Task: estimate the r2SCAN result for AuNiBa5 (C2/c, #15).
Answer: net moment 0.09 μB/atom

Q: What does r²SCAN+rVV10 give for C2H2Cl2Cu2N3 (Pnna, #52)?
A: The net moment is 0.09 μB/atom.

Q: What does r²SCAN+rVV10 give for ReRb2Br5F (I4mm, #107)?
A: The net moment is 0.00 μB/atom.

Task: estimate the r²SCAN+U+rVV10 result for manganous bromide (R-3m, #166).
Answer: net moment 0.00 μB/atom